Simulation summary

Compound	Space group	Case	Functional	E_strain [meV/atom]	σ_uniaxial (tensile > 0) [GPa]
SrCuInS3	Cmcm	-0.5% uniaxial strain along [001]	MACE-MPA-0+D3(BJ) (machine-learned potential)	0.121	-0.384